r2SCAN+U run on BiNiReO6 (space group Pna21) finished: largest local moment = 1.67 μ_B, volume magnetization μ_0M = 0.00 T, min(E_non-FM) − E_FM = -6 meV per magnetic atom
PW91 run on Pt2Al3 (space group P-3m1), under biaxial strain of -3% in the (0001) plane finished: mean atomic volume = 15.8 A^3/atom